{"compound": "Bi2RhTi8", "space_group": "C2/m, no. 12", "method": "DFT (r2SCAN)", "magnetic moment [μB/formula unit]": 0.00}
{"compound": "B2F8V", "space_group": "C2/m, no. 12", "method": "r2SCAN+D3(BJ)", "magnetic moment [μB/formula unit]": 3.00}
{"compound": "PTa3", "space_group": "P42/n, no. 86", "method": "DFT (r2SCAN)", "magnetic moment [μB/formula unit]": 0.00}
{"compound": "Mn3S16", "space_group": "P-1, no. 2", "method": "DFT (PBE)", "magnetic moment [μB/formula unit]": 0.00}
{"compound": "AgRu", "space_group": "Cmmm, no. 65", "method": "LAK", "remark": "another spin order may be lower", "magnetic moment [μB/formula unit]": 1.50}
{"compound": "CsCl-type AuTi", "method": "TPSS", "remark": "doubtful; another spin order may be lower", "magnetic moment [μB/formula unit]": 1.03}
{"compound": "Cs4F4HgTe", "space_group": "P3m1, no. 156", "method": "rev-vdW-DF2", "magnetic moment [μB/formula unit]": 0.00}
{"compound": "AgBr6Fr2Mo", "space_group": "Fm-3m, no. 225", "method": "optPBE-vdW", "remark": "another spin order may be lower", "magnetic moment [μB/formula unit]": 3.0}
{"compound": "Bi2FeO6Ru", "space_group": "R3, no. 146", "method": "LDA+U", "remark": "another spin order may be lower", "magnetic moment [μB/formula unit]": 5.94}
{"compound": "I6Rb2Tc", "space_group": "P21/c, no. 14", "method": "r2SCAN+rVV10", "magnetic moment [μB/formula unit]": 0.00}
{"compound": "Hf5Mn4Ru", "space_group": "P4/mmm, no. 123", "method": "DFT (PBEsol)", "remark": "another spin order may be lower", "magnetic moment [μB/formula unit]": 2.50}
{"compound": "CaMg4NdSb4", "space_group": "P-3m1, no. 164", "method": "r2SCAN+rVV10", "remark": "4f moments left out", "magnetic moment [μB/formula unit]": 0.00}
{"compound": "tricobalt boride", "space_group": "I-42m, no. 121", "method": "DFT (PBEsol)", "remark": "another spin order may be lower", "magnetic moment [μB/formula unit]": 3.24}
{"compound": "Ni15Cu4Ga", "space_group": "P4/mmm", "method": "DFT (PBE)", "magnetic moment [μB/formula unit]": 6.72}
{"compound": "GeO6Ta2", "space_group": "Cc, no. 9", "method": "DFT (r2SCAN)", "magnetic moment [μB/formula unit]": 0.00}
{"compound": "GeHf2SiTe2", "space_group": "P-4m2, no. 115", "method": "r2SCAN+rVV10", "magnetic moment [μB/formula unit]": 0.00}
{"compound": "CaCu2Zn9", "space_group": "I41/amd", "method": "DFT (r2SCAN)", "magnetic moment [μB/formula unit]": 0.00}
{"compound": "CaPbZn", "space_group": "P63mc, no. 186", "method": "DFT (r2SCAN)", "magnetic moment [μB/formula unit]": 0.00}
{"compound": "CuPu2S4Tl", "space_group": "Cmcm, no. 63", "method": "DFT (r2SCAN)", "magnetic moment [μB/formula unit]": 0.00}
{"compound": "dimagnesium silicate", "space_group": "Pmma, no. 51", "method": "DFT (r2SCAN)", "magnetic moment [μB/formula unit]": 0.00}
{"compound": "P15S2", "space_group": "P1, no. 1", "method": "r2SCAN+rVV10", "magnetic moment [μB/formula unit]": 0.00}
{"compound": "Co2FeNPd", "space_group": "P4/mmm, no. 123", "method": "r2SCAN+rVV10", "magnetic moment [μB/formula unit]": 6.63}
{"compound": "F4Tl2V", "space_group": "I4/mmm, no. 139", "method": "DFT (r2SCAN)", "remark": "other calculations of this phase find no net moment", "magnetic moment [μB/formula unit]": 2.99}
{"compound": "Li2O4Rb2Sn", "space_group": "P-1, no. 2", "method": "hybrid DFT (HSE06)", "magnetic moment [μB/formula unit]": 0.00}
{"compound": "Zr2FeIr2CuAl2", "space_group": "P-4m2", "method": "DFT (r2SCAN)", "magnetic moment [μB/formula unit]": 0.00}
{"compound": "O6Si5", "space_group": "P-4m2, no. 115", "method": "r2SCAN+U", "magnetic moment [μB/formula unit]": 0.00}
{"compound": "sodium thiochromite", "space_group": "P-3m1, no. 164", "method": "revTPSS", "remark": "other calculations of this phase find no net moment", "magnetic moment [μB/formula unit]": 3.00}
{"compound": "CuF6NiV", "space_group": "P42nm, no. 102", "method": "PBE+U", "remark": "another spin order may be lower", "magnetic moment [μB/formula unit]": 4.00}
{"compound": "BeGe2N4Zn", "space_group": "I-4, no. 82", "method": "hybrid DFT (HSE06)", "magnetic moment [μB/formula unit]": 0.00}
{"compound": "NaLiMnO2", "space_group": "I212121", "method": "DFT (PBEsol)", "magnetic moment [μB/formula unit]": 0.00}
{"compound": "NiO4Sb", "space_group": "I41md, no. 109", "method": "hybrid DFT (HSE06)", "magnetic moment [μB/formula unit]": 1.00}
{"compound": "Cs2LiOsC6N6", "space_group": "Fm-3m", "method": "DFT (PBEsol)", "remark": "another spin order may be lower", "magnetic moment [μB/formula unit]": 1.00}